First-principles data

The (0 1 2) face of monoclinic Ba4BiAuGa6Se10S6 [Pm, No. 6] was studied in r2SCAN (remark: perhaps lowered by a distortion), where its E_surf equals 0.36 J m-2.

A Zr(i)^{×} center in tetragonal Zr2InGa2 [P4/mbm, No. 127] (30-atom cell, from the pure elements) was studied in PBEsol, where its defect formation enthalpy ΔHf equals 0.26 eV.